crystal & space group & system & functional & result & experiment \\
\hline
AlV2 & I4/mmm & - & GGA-PBEsol & lowest optical phonon at the zone centre (negative if imaginary) 273.6 cm⁻¹; resistivity from phonons at 300 K (in the basal plane) 20.40 μΩ cm; resistivity from phonons at 300 K (along c) 102.2 μΩ cm; electron-phonon coupling constant λ 0.409; electrons' mean free path at 300 K 3.927 nm & - \\
InOScYb2 & P4/mmm & - & MACE-MPA-0 (machine-learned potential) & lowest optical phonon at the zone centre (negative if imaginary) 56.92 cm⁻¹ & - \\
As4B3Ga & P3m1 & - & SevenNet-0 (machine-learned potential) & lowest optical phonon at the zone centre (negative if imaginary) 57.72 cm⁻¹ & - \\
AlAs2Ga3InSb3 & Cm & 1.5 GPa & r2SCAN meta-GGA & lowest optical phonon at the zone centre (negative if imaginary) 40.35 cm⁻¹ & - \\
Mo2NbPtS8 & P-6m2 & - & rVV10 & lowest optical phonon at the zone centre (negative if imaginary) 15.72 cm⁻¹ & - \\
AgCu2Ta & Fm-3m & - & GGA-PBEsol & lowest optical phonon at the zone centre (negative if imaginary) 144.4 cm⁻¹; electron-phonon coupling constant λ 0.399; electrons' mean free path at 300 K 6.256 nm & - \\
CuFe3Si4 & R3 & - & PET-OMat-S (machine-learned potential) & lowest optical phonon at the zone centre (negative if imaginary) 171.5 cm⁻¹ & - \\
CuNiTa & P-6m2 & - & EAM (force field) & lowest optical phonon at the zone centre (negative if imaginary) 10.30 cm⁻¹ & - \\
2H-AlAuO2 & P63/mmc & - & GGA-PBEsol & lowest optical phonon at the zone centre (negative if imaginary) 58.34 cm⁻¹ & - \\
beta-Ga2O3 & C2/m & at 5 GPa & GGA-PBEsol & lowest optical phonon at the zone centre (negative if imaginary) 105.1 cm⁻¹; mean lattice thermal conductivity at 300 K 18.89 W/(m K); mean lattice thermal conductivity at 300 K with a single isotope of each element 19.10 W/(m K) & Ga2O3 (β, C2/m) at ambient pressure: thermal conductivity = 21 W/(m K) \\
CdMg3S2Te2 & Pm & -0.75% biaxial strain in the (001) plane & GGA-PBEsol & lowest optical phonon at the zone centre (negative if imaginary) 37.16 cm⁻¹ & - \\
Au5Al & P-62m & - & GGA-PBEsol & lowest optical phonon at the zone centre (negative if imaginary) 57.00 cm⁻¹; resistivity from phonons at 300 K (in the basal plane) 12.06 μΩ cm; resistivity from phonons at 300 K (along c) 7.267 μΩ cm; electron-phonon coupling constant λ 0.454; electrons' mean free path at 300 K 10.62 nm & - \\
LaFeGe3 & I4mm & - & GGA-PBEsol & lowest optical phonon at the zone centre (negative if imaginary) 106.5 cm⁻¹ & - \\
CoAl (cobalt aluminide) & Pmmn & - & GGA-PBEsol & lowest optical phonon at the zone centre (negative if imaginary) 132.3 cm⁻¹ & - \\
L12 Ni3Pt & Pm-3m & -2% (110) biaxial strain & PET-OMat-S (machine-learned potential) & lowest optical phonon at the zone centre (negative if imaginary) 152.3 cm⁻¹ & - \\
AlScIn2N4 & R-3m & - & r2SCAN meta-GGA & lowest optical phonon at the zone centre (negative if imaginary) 95.40 cm⁻¹; mean lattice thermal conductivity at 300 K 6.430 W/(m K); lattice thermal conductivity across the c axis at 300 K 6.878 W/(m K); lattice thermal conductivity along the c axis at 300 K 5.535 W/(m K); mean lattice thermal conductivity at 300 K with a single isotope of each element 6.434 W/(m K) & - \\